First-principles data

According to r2SCAN, a (1 0 0)-oriented InPdAu2 surface (P4/mmm) (terminated by half a layer of AuIn over AuPd) has a work function of 4.40 eV.
According to r2SCAN, La5Bi2O6 (I4/mmm) has a least plasma energy over polarisations of 0.03 eV, a ratio of the second-greatest to the greatest of the three principal plasma energies of 1, a share of sunlight that a flat surface absorbs of 55 %, a transmittance of daylight through a film 10 nm thick of 94 %, a plasmonic quality −ε1/ε2 at 633 nm of 0.00 and a reflectance at 633 nm of 36 %.
According to HSE06, CoF2 (Pnma) has a computed band gap of 5.12 eV.
At the r2SCAN level, a (3 3 1)-oriented NiTiGe half-Heusler surface (spin polarization neglected) (remark: may be polar) shows a surface energy of 2.41 J/m2.
At the r2SCAN+rVV10 level, the (101) surface of CuCdGaS3 (C2221) shows a surface ionization energy of 5.52 eV.
At the r2SCAN+rVV10 level, SnAl2Se4 (I4/m) shows a distance to the next valence band of 0.44 eV.
At the r2SCAN shifted to the HSE06 gap + SOC level, Sr2PbS3 (Immm) shows a refractive index at long wavelengths of 2.56, an electronic permittivity of 6.55, a refractive index at 589 nm of 2.97, a birefringence at long wavelengths of 0.288, a birefringence at 589 nm of 0.850 and an onset of direct absorption at 1 per μm of 2.33 eV.
At the r2SCAN level, Mg5HgS3Se3 (P3m1) shows a lowest optical phonon at the zone centre (negative if imaginary) of 23.16 cm⁻¹.